First-principles data

Within r²SCAN+rVV10 with HSE06 band edges, pyroxene-type BiGaO3(001) covered by rhombohedral Ga2O3(01-12) is found to have a valence offset (film less substrate) of -2.62 eV and a conduction offset (film less substrate) of -0.922 eV.

hexagonal WSe2(0001) covered by trigonal GaAsO4(0001) was studied in r²SCAN+rVV10 with HSE06 band edges, where its valence offset (film less substrate) equals -3.37 eV and its conduction offset (film less substrate) equals 0.528 eV.